DFT results

At the r2SCAN+rVV10 level, BaCmAgPo3 (Cmcm) shows an electric field gradient Vzz at Ba of -2.69 ×10²¹ V/m², an asymmetry parameter of the electric field gradient at Ba of 0.17, a magnitude of the Ba quadrupole coupling constant of 15.3 MHz, a highest Ba NQR frequency of 7.71 MHz, an electric field gradient Vzz at Ag of 1.60 ×10²¹ V/m² and an asymmetry parameter of the electric field gradient at Ag of 0.92.
According to r2SCAN+rVV10, Pa2N3Cl (C2/m) has an electric field gradient Vzz at Cl of 2.01 ×10²¹ V/m², an asymmetry parameter of the electric field gradient at Cl of 0.59, a magnitude of the Cl quadrupole coupling constant of 3.97 MHz and a highest Cl NQR frequency of 2.10 MHz.
At the r2SCAN level, Zr2Pt9Au (P4/mmm) shows an electric field gradient Vzz at Zr of -0.64 ×10²¹ V/m², an asymmetry parameter of the electric field gradient at Zr of 0.00, a magnitude of the Zr quadrupole coupling constant of 2.74 MHz and a highest Zr NQR frequency of 0.821 MHz.
At the r2SCAN+rVV10 level, BiZnO2F (P21/m) shows an electric field gradient Vzz at Bi of -61.0 ×10²¹ V/m², an asymmetry parameter of the electric field gradient at Bi of 0.07, a magnitude of the Bi quadrupole coupling constant of 622 MHz, a highest Bi NQR frequency of 104 MHz, an electric field gradient Vzz at Zn of 3.42 ×10²¹ V/m² and an asymmetry parameter of the electric field gradient at Zn of 0.27.
At the r2SCAN level, Ba2AlPaO6 (Fm-3m) shows an electric field gradient Vzz at Ba of 0.00 ×10²¹ V/m², an electric field gradient Vzz at Al of 0.00 ×10²¹ V/m², an electric field gradient Vzz at Pa of 0.00 ×10²¹ V/m², an electric field gradient Vzz at O of 1.12 ×10²¹ V/m², an asymmetry parameter of the electric field gradient at O of 0.00 and a magnitude of the O quadrupole coupling constant of 0.695 MHz.
According to r2SCAN, AgMoTeO6 (P-31c) has an electric field gradient Vzz at Te of 3.09 ×10²¹ V/m², an asymmetry parameter of the electric field gradient at Te of 0.64, an electric field gradient Vzz at O of 8.11 ×10²¹ V/m², an asymmetry parameter of the electric field gradient at O of 0.69, a magnitude of the O quadrupole coupling constant of 5.02 MHz and a highest O NQR frequency of 1.40 MHz.
At the r2SCAN+rVV10 level, La2Au2Sb (P4/mbm) shows an electric field gradient Vzz at La of 4.84 ×10²¹ V/m², a magnitude of the La quadrupole coupling constant of 24.1 MHz, a highest La NQR frequency of 5.15 MHz, an electric field gradient Vzz at Sb of -27.1 ×10²¹ V/m² and an asymmetry parameter of the electric field gradient at Sb of 0.00.
At the r2SCAN level, ZrNiGa2 (Cmcm) shows an electric field gradient Vzz at Zr of -2.56 ×10²¹ V/m², an asymmetry parameter of the electric field gradient at Zr of 0.14, a magnitude of the Zr quadrupole coupling constant of 10.9 MHz, a highest Zr NQR frequency of 3.26 MHz, an electric field gradient Vzz at Ni of 3.46 ×10²¹ V/m² and an asymmetry parameter of the electric field gradient at Ni of 0.53.
At the r2SCAN+rVV10 level, Ag2Br3Cl (Pm) shows an electric field gradient Vzz at Cl of -12.1 ×10²¹ V/m², an asymmetry parameter of the electric field gradient at Cl of 0.01, a magnitude of the Cl quadrupole coupling constant of 24.0 MHz and a highest Cl NQR frequency of 12.0 MHz.
According to r2SCAN, Ba2SrCaAu (P4/mmm) has an electric field gradient Vzz at Ba of -7.42 ×10²¹ V/m², an asymmetry parameter of the electric field gradient at Ba of 0.15, a magnitude of the Ba quadrupole coupling constant of 42.3 MHz, a highest Ba NQR frequency of 21.2 MHz, an electric field gradient Vzz at Sr of -0.25 ×10²¹ V/m² and an asymmetry parameter of the electric field gradient at Sr of 0.00.
At the r2SCAN level, LaRh2GeBi (P4/nmm) shows an electric field gradient Vzz at La of -0.01 ×10²¹ V/m², an electric field gradient Vzz at Ge of -6.45 ×10²¹ V/m², an asymmetry parameter of the electric field gradient at Ge of 0.00, a magnitude of the Ge quadrupole coupling constant of 30.6 MHz, a highest Ge NQR frequency of 5.10 MHz and an electric field gradient Vzz at Bi of -5.75 ×10²¹ V/m².
According to r2SCAN, RbLiHg2F8 (P-1) has an electric field gradient Vzz at Rb of -8.01 ×10²¹ V/m², an asymmetry parameter of the electric field gradient at Rb of 0.20, a magnitude of the Rb quadrupole coupling constant of 25.9 MHz, a highest Rb NQR frequency of 13.0 MHz and an electric field gradient Vzz at Li of -0.146 ×10²¹ V/m².
According to r2SCAN, Pt7Ga (Fm-3m) has an electric field gradient Vzz at Ga of 0.00 ×10²¹ V/m².
At the r2SCAN level, SrMg2In3 (Cmcm) shows an electric field gradient Vzz at Sr of 2.75 ×10²¹ V/m², an asymmetry parameter of the electric field gradient at Sr of 0.51, a magnitude of the Sr quadrupole coupling constant of 20.3 MHz, a highest Sr NQR frequency of 3.30 MHz, an electric field gradient Vzz at Mg of 0.60 ×10²¹ V/m² and an asymmetry parameter of the electric field gradient at Mg of 0.54.
At the r2SCAN level, BaSn(PO4)2 (P-3) shows an electric field gradient Vzz at P of -2.75 ×10²¹ V/m² and an asymmetry parameter of the electric field gradient at P of 0.00.
At the r2SCAN level, CaSiAs2 (I-42d) shows an electric field gradient Vzz at As of 13.2 ×10²¹ V/m², an asymmetry parameter of the electric field gradient at As of 0.79, a magnitude of the As quadrupole coupling constant of 99.0 MHz and a highest As NQR frequency of 54.4 MHz.